We ran PBEsol+SOC on HfTa3C4 [#221] and found that its ωp is 7.2 eV, its Fermi-surface rms of the electron group velocity is 0.88 ×10⁶ m/s, its electronic density of states N(EF) for both spin directions is 0.29 per eV per atom, its electron-phonon interaction constant λel-ph is 0.66, its electron–phonon transport coupling constant λtr is 0.85 and its median phonon energy weighted by α_tr²F(ω)/ω is 17 meV. We ran r2SCAN on NaCl-type scandium monosulfide and found that its ωp is 6.7 eV, its Fermi-surface rms of the electron group velocity is 0.77 ×10⁶ m/s, its logarithmic average phonon frequency ω_log is 16 meV, its λ-weighted rms phonon frequency √⟨ω²⟩ is 19 meV, its λ⟨ω²⟩ is 330 meV² and its median phonon energy weighted by α²F(ω)/ω is 15 meV. When SrLaPt2As2 [#164] is calculated with PBEsol+SOC, the ωp is 3.5 eV, the Fermi-surface rms of the electron group velocity is 0.60 ×10⁶ m/s, the electronic density of states N(EF) for both spin directions is 0.28 per eV per atom, the electron-phonon interaction constant λel-ph is 0.33, the electron–phonon transport coupling constant λtr is 0.33 and the median phonon energy weighted by α_tr²F(ω)/ω is 9.4 meV. We ran r2SCAN on HfTe4 [#124] and found that its plasma energy ħω_p along a is 1.9 eV and its ħω_p,c is 1.2 eV. When Y4Pd3Cu [#25] is calculated with r2SCAN, the ωp is 4.1 eV, the Fermi-surface rms of the electron group velocity is 0.47 ×10⁶ m/s, the logarithmic average phonon frequency ω_log is 11 meV, the λ-weighted rms phonon frequency √⟨ω²⟩ is 14 meV, the λ⟨ω²⟩ is 57 meV² and the median phonon energy weighted by α²F(ω)/ω is 13 meV. When VFe2Ni [#123] is calculated with PBEsol, the ωp for majority-spin electrons is 2.3 eV, the λ (majority spin) is 0.14, the electron–phonon transport coupling constant λtr for majority-spin carriers is 0.19, the plasma frequency of the minority-spin carriers is 4.0 eV, the minority-spin DOS at EF is 0.51 per eV per atom and the electron-phonon mass enhancement parameter λ of minority-spin carriers is 0.50. When La2RhIn8 [#123] is calculated with r2SCAN, the ωp is 4.5 eV, the Fermi-surface rms of the electron group velocity is 0.73 ×10⁶ m/s, the electronic density of states N(EF) for both spin directions is 0.37 per eV per atom, the electron-phonon interaction constant λel-ph is 0.36, the electron–phonon transport coupling constant λtr is 0.37 and the median phonon energy weighted by α_tr²F(ω)/ω is 9.9 meV. We ran r2SCAN on Nb3AsTe3 [P63/m] and found that its plasma energy ħω_p along a is 1.2 eV and its ħω_p,c is 2.2 eV.